Calculated properties

When KCrS2 (potassium chromium sulfide) (R-3m) is calculated with r2SCAN, the electron DOS effective mass is 1.4 mₑ, the effective density of states in the conduction band at 300 K is 4.3e+19 cm^-3, the CB1–CB2 separation within the CBM spin channel is 0.52 eV, the energy distance to the bottom of the conduction band of opposite spin is 0.28 eV, the hole effective mass m_h* is 2.6 mₑ and the valence band DOS mass is 5.7 mₑ.
We ran r2SCAN+rVV10 on hexagonal LiAl2(OH)6Cl and found that its electron DOS effective mass is 0.55 mₑ, its effective density of states in the conduction band at 300 K is 1e+19 cm^-3, its energy difference between the first and second conduction bands is 0.40 eV, its hole effective mass m_h* is 5.8 mₑ, its valence band DOS mass is 10 mₑ and its 300 K effective density of valence-band states N_V is 8.1e+20 cm^-3.
When K2ReI2Cl4 (I4/mmm) is calculated with r2SCAN+rVV10, the electron DOS effective mass is 7.2 mₑ, the effective density of states in the conduction band at 300 K is 4.8e+20 cm^-3, the CB1–CB2 separation within the CBM spin channel is 0.00 eV, the hole effective mass m_h* is 2.4 mₑ, the valence band DOS mass is 3.4 mₑ and the 300 K effective density of valence-band states N_V is 1.5e+20 cm^-3.
When Rb2NpBr4F2 (C2/m) is calculated with r2SCAN+rVV10, the electron DOS effective mass is 24 mₑ, the effective density of states in the conduction band at 300 K is 2.9e+21 cm^-3, the CB1–CB2 separation within the CBM spin channel is 0.05 eV, the hole effective mass m_h* is 13 mₑ, the valence band DOS mass is 8.0 mₑ and the 300 K effective density of valence-band states N_V is 5.7e+20 cm^-3.
When MgTcBr6 (P-31m) is calculated with r2SCAN+rVV10, the electron DOS effective mass is 4.1 mₑ, the effective density of states in the conduction band at 300 K is 2.1e+20 cm^-3, the CB1–CB2 separation within the CBM spin channel is 0.11 eV, the hole effective mass m_h* is 2.9 mₑ, the valence band DOS mass is 3.3 mₑ and the 300 K effective density of valence-band states N_V is 1.5e+20 cm^-3.
When AcMg2VN4 (actinium magnesium vanadium nitride) (Pmn21) is calculated with r2SCAN, the electron DOS effective mass is 8.7 mₑ, the effective density of states in the conduction band at 300 K is 6.4e+20 cm^-3, the energy difference between the first and second conduction bands is 0.00 eV, the hole effective mass m_h* is 1.6 mₑ, the valence band DOS mass is 2.8 mₑ and the 300 K effective density of valence-band states N_V is 1.2e+20 cm^-3.
When Hg3ZrS2Cl6 (P-3m1) is calculated with r2SCAN+rVV10, the electron DOS effective mass is 2.7 mₑ, the effective density of states in the conduction band at 300 K is 1.1e+20 cm^-3, the energy difference between the first and second conduction bands is 0.47 eV, the hole effective mass m_h* is 1.7 mₑ, the valence band DOS mass is 4.1 mₑ and the 300 K effective density of valence-band states N_V is 2.1e+20 cm^-3.
When Rb2Er2ZrS6 (C2/m) is calculated with r2SCAN+rVV10, the electron DOS effective mass is 1.2 mₑ, the effective density of states in the conduction band at 300 K is 3.4e+19 cm^-3, the energy difference between the first and second conduction bands is 0.32 eV, the hole effective mass m_h* is 0.82 mₑ, the valence band DOS mass is 1.9 mₑ and the 300 K effective density of valence-band states N_V is 6.6e+19 cm^-3.
We ran r2SCAN+U on Na3FeRh2O6 (sodium iron rhodium oxide) (C2/m) and found that its electron DOS effective mass is 22 mₑ, its effective density of states in the conduction band at 300 K is 2.7e+21 cm^-3, its CB1–CB2 separation within the CBM spin channel is 0.00 eV, its hole effective mass m_h* is 7.4 mₑ, its valence band DOS mass is 9.8 mₑ and its 300 K effective density of valence-band states N_V is 7.6e+20 cm^-3.
When Cs2Sn2ICl5 (Amm2) is calculated with r2SCAN+rVV10, the electron DOS effective mass is 0.62 mₑ, the effective density of states in the conduction band at 300 K is 1.2e+19 cm^-3, the energy difference between the first and second conduction bands is 0.12 eV, the hole effective mass m_h* is 0.18 mₑ, the valence band DOS mass is 0.19 mₑ and the 300 K effective density of valence-band states N_V is 2.1e+18 cm^-3.
We ran r2SCAN+rVV10 on Na2SO4·8H2O (P-1) and found that its electron DOS effective mass is 0.52 mₑ, its effective density of states in the conduction band at 300 K is 9.4e+18 cm^-3, its energy difference between the first and second conduction bands is 2.16 eV, its valence band DOS mass is 29 mₑ, its 300 K effective density of valence-band states N_V is 3.9e+21 cm^-3 and its splitting of the top two valence bands is 0.00 eV.
When K2YBiTe4 (potassium yttrium bismuth telluride) (P2/m) is calculated with r2SCAN+rVV10, the electron DOS effective mass is 0.48 mₑ, the effective density of states in the conduction band at 300 K is 8.4e+18 cm^-3, the energy difference between the first and second conduction bands is 0.40 eV, the hole effective mass m_h* is 0.92 mₑ, the valence band DOS mass is 1.8 mₑ and the 300 K effective density of valence-band states N_V is 6.2e+19 cm^-3.
We ran r2SCAN+U on MnV2O6 (manganese vanadium oxide) (C2/c) and found that its electron DOS effective mass is 4.7 mₑ, its effective density of states in the conduction band at 300 K is 2.5e+20 cm^-3, its CB1–CB2 separation within the CBM spin channel is 0.00 eV, its energy distance to the bottom of the conduction band of opposite spin is 0.14 eV, its hole effective mass m_h* is 7.3 mₑ and its valence band DOS mass is 4.0 mₑ.
We ran r2SCAN on RuSi4P4 (P1) and found that its electron DOS effective mass is 0.96 mₑ, its effective density of states in the conduction band at 300 K is 2.4e+19 cm^-3, its energy difference between the first and second conduction bands is 0.16 eV, its hole effective mass m_h* is 1.2 mₑ, its valence band DOS mass is 1.4 mₑ and its 300 K effective density of valence-band states N_V is 4.2e+19 cm^-3.
When Ga2TeSeS (Cc) is calculated with r2SCAN+rVV10, the electron DOS effective mass is 0.24 mₑ, the effective density of states in the conduction band at 300 K is 2.9e+18 cm^-3, the energy difference between the first and second conduction bands is 0.20 eV, the hole effective mass m_h* is 0.78 mₑ, the valence band DOS mass is 1.1 mₑ and the 300 K effective density of valence-band states N_V is 2.8e+19 cm^-3.
When FeCr(PO4)2 (P21/m) is calculated with r2SCAN+U, the electron DOS effective mass is 32 mₑ, the effective density of states in the conduction band at 300 K is 4.6e+21 cm^-3, the CB1–CB2 separation within the CBM spin channel is 0.00 eV, the hole effective mass m_h* is 14 mₑ, the valence band DOS mass is 7.4 mₑ and the 300 K effective density of valence-band states N_V is 5e+20 cm^-3.
When Cu2MgSnSe4 (I-4) is calculated with r2SCAN, the electron DOS effective mass is 0.076 mₑ, the effective density of states in the conduction band at 300 K is 5.2e+17 cm^-3, the energy difference between the first and second conduction bands is 1.57 eV, the hole effective mass m_h* is 0.91 mₑ, the valence band DOS mass is 1.6 mₑ and the 300 K effective density of valence-band states N_V is 5.1e+19 cm^-3.
When Pa2TeO8 (C2/m) is calculated with r2SCAN, the electron DOS effective mass is 1.8 mₑ, the effective density of states in the conduction band at 300 K is 6.1e+19 cm^-3, the energy difference between the first and second conduction bands is 0.59 eV, the hole effective mass m_h* is 1.9 mₑ, the valence band DOS mass is 2.1 mₑ and the 300 K effective density of valence-band states N_V is 7.8e+19 cm^-3.
We ran r2SCAN on RbAgAc2F8 (rubidium silver actinium fluoride) (Pmmm) and found that its electron DOS effective mass is 0.64 mₑ, its effective density of states in the conduction band at 300 K is 1.3e+19 cm^-3, its energy difference between the first and second conduction bands is 2.12 eV, its hole effective mass m_h* is 21 mₑ, its valence band DOS mass is 28 mₑ and its 300 K effective density of valence-band states N_V is 3.7e+21 cm^-3.
We ran r2SCAN+U on NaBaVF6 (sodium barium vanadium fluoride) (P312) and found that its electron DOS effective mass is 15 mₑ, its effective density of states in the conduction band at 300 K is 1.5e+21 cm^-3, its CB1–CB2 separation within the CBM spin channel is 2.12 eV, its energy distance to the bottom of the conduction band of opposite spin is 1.24 eV, its valence band DOS mass is 27 mₑ and its 300 K effective density of valence-band states N_V is 3.5e+21 cm^-3.
When Mg3SnTe4 (magnesium tin telluride) (P2/c) is calculated with r2SCAN+rVV10, the electron DOS effective mass is 0.48 mₑ, the effective density of states in the conduction band at 300 K is 8.4e+18 cm^-3, the energy difference between the first and second conduction bands is 0.82 eV, the hole effective mass m_h* is 0.46 mₑ, the valence band DOS mass is 1.2 mₑ and the 300 K effective density of valence-band states N_V is 3.4e+19 cm^-3.
We ran r2SCAN on K2Na2Sm4Ta2O13 (C2/c) and found that its electron DOS effective mass is 0.67 mₑ, its effective density of states in the conduction band at 300 K is 1.4e+19 cm^-3, its energy difference between the first and second conduction bands is 0.31 eV, its hole effective mass m_h* is 3.6 mₑ, its valence band DOS mass is 5.4 mₑ and its 300 K effective density of valence-band states N_V is 3.1e+20 cm^-3.
We ran r2SCAN on Ba3DyRhO6 (barium dysprosium rhodium oxide) (R-3c) and found that its electron DOS effective mass is 8.1 mₑ, its effective density of states in the conduction band at 300 K is 5.8e+20 cm^-3 and its energy difference between the first and second conduction bands is 0.00 eV.
We ran r2SCAN+rVV10 on RbTlGa2Cl8 (rubidium thallium gallium chloride) (R-3) and found that its electron DOS effective mass is 1.1 mₑ, its effective density of states in the conduction band at 300 K is 2.8e+19 cm^-3, its energy difference between the first and second conduction bands is 0.26 eV, its hole effective mass m_h* is 8.1 mₑ, its valence band DOS mass is 13 mₑ and its 300 K effective density of valence-band states N_V is 1.2e+21 cm^-3.
When NaOsCl6 (sodium osmium chloride) (R-3) is calculated with r2SCAN+rVV10, the electron DOS effective mass is 6.6 mₑ, the effective density of states in the conduction band at 300 K is 4.3e+20 cm^-3, the CB1–CB2 separation within the CBM spin channel is 0.05 eV, the hole effective mass m_h* is 3.3 mₑ, the valence band DOS mass is 3.7 mₑ and the 300 K effective density of valence-band states N_V is 1.8e+20 cm^-3.
We ran r2SCAN on Ba2RuO3 (Immm) and found that its electron DOS effective mass is 2.6 mₑ, its effective density of states in the conduction band at 300 K is 1e+20 cm^-3, its CB1–CB2 separation within the CBM spin channel is 0.57 eV, its hole effective mass m_h* is 3.1 mₑ, its valence band DOS mass is 3.1 mₑ and its 300 K effective density of valence-band states N_V is 1.4e+20 cm^-3.
We ran r2SCAN on CsK2TcO4 (cesium potassium technetium oxide) (I-42m) and found that its electron DOS effective mass is 1.9 mₑ, its effective density of states in the conduction band at 300 K is 6.4e+19 cm^-3, its CB1–CB2 separation within the CBM spin channel is 0.21 eV, its hole effective mass m_h* is 32 mₑ, its valence band DOS mass is 16 mₑ and its 300 K effective density of valence-band states N_V is 1.6e+21 cm^-3.
We ran r2SCAN+rVV10 on C6H15SSb (P31c) and found that its electron DOS effective mass is 1.9 mₑ, its effective density of states in the conduction band at 300 K is 6.4e+19 cm^-3, its energy difference between the first and second conduction bands is 0.31 eV, its hole effective mass m_h* is 22 mₑ, its valence band DOS mass is 20 mₑ and its 300 K effective density of valence-band states N_V is 2.2e+21 cm^-3.
When TlNiIrCl6 (thallium nickel iridium chloride) (P312) is calculated with r2SCAN+U+rVV10, the electron DOS effective mass is 12 mₑ, the effective density of states in the conduction band at 300 K is 1e+21 cm^-3, the CB1–CB2 separation within the CBM spin channel is 0.01 eV, the hole effective mass m_h* is 3.6 mₑ, the valence band DOS mass is 9.7 mₑ and the 300 K effective density of valence-band states N_V is 7.6e+20 cm^-3.
We ran r2SCAN on GdWO4Cl (C2/m) and found that its electron DOS effective mass is 1.5 mₑ, its effective density of states in the conduction band at 300 K is 4.8e+19 cm^-3, its CB1–CB2 separation within the CBM spin channel is 0.16 eV, its hole effective mass m_h* is 1.8 mₑ, its valence band DOS mass is 9.9 mₑ and its 300 K effective density of valence-band states N_V is 7.8e+20 cm^-3.
When K3La2CeS6 (C2/m) is calculated with r2SCAN+rVV10, the electron DOS effective mass is 1.5 mₑ, the effective density of states in the conduction band at 300 K is 4.6e+19 cm^-3, the CB1–CB2 separation within the CBM spin channel is 0.04 eV, the energy distance to the bottom of the conduction band of opposite spin is 0.05 eV, the valence band DOS mass is 19 mₑ and the 300 K effective density of valence-band states N_V is 2.1e+21 cm^-3.
We ran r2SCAN+rVV10 on Ag4AuBr5 (silver gold bromide) (R3m) and found that its electron DOS effective mass is 0.14 mₑ, its effective density of states in the conduction band at 300 K is 1.4e+18 cm^-3, its energy difference between the first and second conduction bands is 1.09 eV, its hole effective mass m_h* is 0.63 mₑ, its valence band DOS mass is 1.6 mₑ and its 300 K effective density of valence-band states N_V is 4.9e+19 cm^-3.